According to MACE-MPA-0 (machine-learned potential), a neutral Ir vacancy in IrRhCuSi in F-43m (32-atom cell, from the pure elements) has a formation energy of 0.63 eV.
According to PBEsol, a neutral missing Pt atom (next to 11 Pt and 1 Te) in Pt₈Te in I4/mmm (27-atom simulation cell, Pt-rich chemical potentials) has a formation energy of 0.81 eV.
According to r2SCAN, a neutral V vacancy in VNi5 in Cmmm (36-atom cell, Ni-rich) has a formation energy of 1.99 eV.
At the r2SCAN level, a neutral Pt-on-Zn antisite (5-fold site) in Sr2Pt4Zn3Ga in P-4m2 (30-atom cell, from the pure elements) shows a formation energy of 0.57 eV.